Computed values

r²SCAN gives Zr4NiCuP2 (Pm) a magnetization M of 0.1 μ_B/atom.

r²SCAN gives Sc2CoNi3 (P63/mmc) a magnetization M of 0.0 μ_B/atom.

r2SCAN+U gives MnPd2F6 (P4_2/mnm) a magnetization M of 0.0 μ_B/atom.

r2SCAN+rVV10 gives Pb3Te4 (R-3m) a magnetization M of 0.0 μ_B/atom.

r²SCAN gives ScFeGe3 (Pbcm) a magnetization M of 0.0 μ_B/atom.

r2SCAN-L gives Mn3Si (Fm-3m) a magnetization M of 0.7 μ_B/atom.

r²SCAN gives magnesite (MgCO3) (R-3c) a magnetization M of 0.0 μ_B/atom.

r²SCAN gives Rh5PtGa4 (P4/mmm) a magnetization M of 0.1 μ_B/atom.

r2SCAN+rVV10 predicts that NbVO4F2 (P3) has a magnetization M of 0.0 μ_B/atom.

r²SCAN predicts that La2Fe17 (R-3m) (biaxially strained by +2% in the (0001) plane) has a magnetization M of 2.2 μ_B/atom.

r²SCAN gives Ba2Mn3Sb2O2 (I4/mmm) a magnetization M of 0.0 μ_B/atom.

r2SCAN+rVV10 predicts that Nb3Te2 (I4/mmm) has a magnetization M of 0.0 μ_B/atom.

r2SCAN+U gives YAgCr2O8 (I-4m2) a magnetization M of 0.0 μ_B/atom.

MS-PBEl gives Ti3Cr2N5 (Immm) a magnetization M of 0.4 μ_B/atom.

GGA-PBEsol predicts that the D019 Ni3In(0001) surface (10.4 Å thick layer) has a magnetization M of 0.2 μ_B/atom.

r²SCAN gives Ni2Rh4Zn (C2/m) a magnetization M of 0.5 μ_B/atom.

GGA-PBEsol predicts that Li6C3Cl2 (C2/m) has a magnetization M of 0.0 μ_B/atom.

rev-vdW-DF2 predicts that BaSn2As2 (R-3m) has a magnetization M of 0.0 μ_B/atom.

HSE gives Ni2Cr2Ge2O9 (P-3c1) a magnetization M of 0.0 μ_B/atom.

HSE gives DyCo2Ge2 (I4/mmm) a magnetization M of 1.0 μ_B/atom.

HSE predicts that SbCoF6 (R-3) has a magnetization M of 0.2 μ_B/atom.

r²SCAN predicts that CaPb3 (Pm-3m) has a magnetization M of 0.0 μ_B/atom.

r2SCAN+U predicts that MnFeF4 (Pnc2) has a magnetization M of 0.0 μ_B/atom.

r²SCAN predicts that Sc6NiIn2 (P-62m) has a magnetization M of 0.4 μ_B/atom.

DFT-LDA gives WCoNi2Al4 (P4/mmm) a magnetization M of 0.1 μ_B/atom.

r²SCAN predicts that NiRh5S8 (F-43m) has a magnetization M of 0.0 μ_B/atom.

GGA-PBEsol predicts that ZrTaSi (I4/mmm) has a magnetization M of 0.0 μ_B/atom.

HSE predicts that TaFe2 (Fd-3m) has a magnetization M of 1.7 μ_B/atom.

HSE06+D3(BJ) gives CuAgIrBr6 (R3) a magnetization M of 0.1 μ_B/atom.

HSE predicts that the Sc3MnAl3Si2(10-10) surface (P-62m) (22.8 Å thick layer) (remark: not the ground state) has a magnetization M of 0.3 μ_B/atom.

r²SCAN gives Rb2MnBr4 (I4/mmm) (remark: not the ground state) a magnetization M of 0.7 μ_B/atom.

r²SCAN predicts that La3Ni4O12 (R-3c) has a magnetization M of 0.1 μ_B/atom.